DFT results

Within r²SCAN, monoclinic Sm₄Pd₄Si₃ (space group C2/c, #15) is found to have a plasma frequency of 1.96 eV, a rms Fermi velocity of 2.43 ×10⁵ m/s, a resistivity times mean free path of 34.2 ×10⁻¹⁶ Ω m², a lowest plasma frequency of 1.68 eV, a highest plasma frequency of 2.31 eV and a resistivity times mean free path along best axis of 27.0 ×10⁻¹⁶ Ω m².